Calculated properties

Crystal & Space group & System & Theory & Surface ionization potential [eV] \\
\hline
cesium chloride CsCl2 & C2/m & (010)-oriented surface, 7.1 Å slab & HLE16 & 6.51 \\
Ag2ZnSiO4 & Pc & (10-1) surface, ending in O over 2 O, from the bulk band edges & HSE & 7.22 \\
delafossite CuScO2(01-15) slab & R-3m & terminated by a half layer of ScO2 over Cu, from the bulk band edges & r²SCAN & 5.30 \\
LiInW2O8 & C2/c & (130) surface, ending in O (out of LiO) over half a plane of O, half a plane of In2W2O2, O, half a plane of O, O, O, Li (out of LiO) and WO, from the bulk band edges & HSE & 9.38 \\